First-principles data

[r2SCAN] CdPbF6 (R-3): magnetic moment per formula unit = 0.00 μB
[r2SCAN] Zn8Ni4Mg (I4/mmm): net magnetic moment = 0.00 μB/formula unit